Simulation summary

Calculations on InAuNiSn (010) [C2/m] (10.3 Å thick film) with r2SCAN yield a workfunction of 4.56 eV. With r2SCAN, we obtain for ErPdTl (10$\bar{1}$0) [P$\bar{6}$2m] (ErPdTl-terminated, with Tl beneath) a workfunction of 3.88 eV. Calculations on Mg$_3$Hf$_3$Zr (0001) [P6$_3$/m] (9.9 Å thick film) with PBEsol yield a workfunction of 4.08 eV. With r2SCAN, we obtain for half-Heusler LiInGe (110) [F$\bar{4}$3m] a workfunction of 3.76 eV. Calculations on SrLaZn$_2$Si$_2$ (11$\bar{2}$0) [P$\bar{3}$m1] (4.2 Å thick film) with HISS yield a workfunction of 3.00 eV. Calculations on SmCoSi$_2$ (100) [Cmcm] (spin-restricted) with r2SCAN yield a workfunction of 4.05 eV. With r2SCAN, we obtain for Pt$_3$InSn (10$\bar{1}$7) [R$\bar{3}$m] a workfunction of 4.65 eV. Calculations on heptachromium tricarbide (110) [Pnma] (spin-restricted) with PBEsol yield a workfunction of 4.45 eV.